We ran HSE06 + spin-orbit coupling on electrons in Al2S3 [R-3c, #167] and found that its thermoelectric power (TEP) at 600 K with doping of 1e+18 per cubic centimetre is -546 μV/K, its thermoelectric power (TEP) at 600 K with doping of 1e+19 per cubic centimetre is -349 μV/K, its thermoelectric power (TEP) at 600 K with doping of 1e+20 per cubic centimetre is -165 μV/K and its thermoelectric power (TEP) at 600 K with doping of 1e+21 per cubic centimetre is -73 μV/K.
We ran HSE06 + spin-orbit coupling on electrons in ZnCuLaP2 [P3m1, #156] and found that its thermoelectric power (TEP) at 600 K with doping of 1e+18 per cubic centimetre is -404 μV/K, its thermoelectric power (TEP) at 600 K with doping of 1e+19 per cubic centimetre is -371 μV/K, its thermoelectric power (TEP) at 600 K with doping of 1e+20 per cubic centimetre is -188 μV/K and its thermoelectric power (TEP) at 600 K with doping of 1e+21 per cubic centimetre is -66 μV/K.
When holes in CuY2RbS4 [Cmcm, #63] is calculated with r2SCAN + spin-orbit coupling (remark: The undoped crystal's own electrons and holes change the coefficient by 10 μV/K or more up to 10¹⁸ per cm³ at 900 K, and the second set's often at heavier doping and lower temperature too. Those values hang on the gap, and on giving electrons and holes the same relaxation time. r2SCAN usually makes a gap too narrow), the thermoelectric power (TEP) at 600 K with doping of 1e+18 per cubic centimetre is 690 μV/K, the thermoelectric power (TEP) at 600 K with doping of 1e+19 per cubic centimetre is 493 μV/K, the thermoelectric power (TEP) at 600 K with doping of 1e+20 per cubic centimetre is 302 μV/K and the thermoelectric power (TEP) at 600 K with doping of 1e+21 per cubic centimetre is 151 μV/K.
We ran HSE06 + spin-orbit coupling on electrons in Ta2Ca4O9 [P-3c1, #165] (remark: The electrons are so heavy that they may hop rather than move in bands, which the calculation assumes) and found that its thermoelectric power (TEP) at 600 K with doping of 1e+18 per cubic centimetre is -811 μV/K, its thermoelectric power (TEP) at 600 K with doping of 1e+19 per cubic centimetre is -613 μV/K, its thermoelectric power (TEP) at 600 K with doping of 1e+20 per cubic centimetre is -415 μV/K and its thermoelectric power (TEP) at 600 K with doping of 1e+21 per cubic centimetre is -222 μV/K.
When holes in NASICON-type AgTi2P3O12 is calculated with r2SCAN + spin-orbit coupling, the thermoelectric power (TEP) at 600 K with doping of 1e+18 per cubic centimetre is 776 μV/K, the thermoelectric power (TEP) at 600 K with doping of 1e+19 per cubic centimetre is 577 μV/K, the thermoelectric power (TEP) at 600 K with doping of 1e+20 per cubic centimetre is 380 μV/K and the thermoelectric power (TEP) at 600 K with doping of 1e+21 per cubic centimetre is 188 μV/K.
We ran r2SCAN + spin-orbit coupling on electrons in ordered Sn0.5Ge0.5O2 [Cmmm, #65] and found that its thermoelectric power (TEP) at 600 K with doping of 1e+18 per cubic centimetre is -394 μV/K, its thermoelectric power (TEP) at 600 K with doping of 1e+19 per cubic centimetre is -205 μV/K and its thermoelectric power (TEP) at 600 K with doping of 1e+20 per cubic centimetre is -66 μV/K.
When electrons in K2BaCr2O8 [R-3m] is calculated with r2SCAN + spin-orbit coupling, the thermoelectric power (TEP) at 600 K with doping of 1e+18 per cubic centimetre is -802 μV/K, the thermoelectric power (TEP) at 600 K with doping of 1e+19 per cubic centimetre is -604 μV/K, the thermoelectric power (TEP) at 600 K with doping of 1e+20 per cubic centimetre is -406 μV/K and the thermoelectric power (TEP) at 600 K with doping of 1e+21 per cubic centimetre is -208 μV/K.
We ran r2SCAN + spin-orbit coupling on electrons in rock salt LaP [Fm-3m, #225] (remark: The undoped crystal's own electrons and holes change the coefficient by 10 μV/K or more up to 10¹⁹ per cm³ at 300 K, up to 10¹⁹ at 600 K and up to 10²⁰ at 900 K, and the second set's often at heavier doping and lower temperature too. Those values hang on the gap, and on giving electrons and holes the same relaxation time. r2SCAN usually makes a gap too narrow. HSE06 gives these bands a gap of 0.07 eV) and found that its thermoelectric power (TEP) at 600 K with doping of 1e+18 per cubic centimetre is -70 μV/K, its thermoelectric power (TEP) at 600 K with doping of 1e+19 per cubic centimetre is -100 μV/K, its thermoelectric power (TEP) at 600 K with doping of 1e+20 per cubic centimetre is -123 μV/K and its thermoelectric power (TEP) at 600 K with doping of 1e+21 per cubic centimetre is -45 μV/K.